First-principles data

- ZnAu₆Mn (C2/m): DFT-LDA average DOS within approximately ±0.2 eV of the Fermi level 0.403 states/eV per atom, spin polarisation near the Fermi level -26.51 %, maximum spin magnetic moment on a single atom 3.787 μB